First-principles data

1. In2Te3 in R-3c, No. 167: DFT (r2SCAN) unit cell volume (hexagonal axes) 983.5 Å³, number of formula units Z 6
2. CaZnSSe in P-4m2: N12 unit cell volume (Z = 2) 207.1 Å³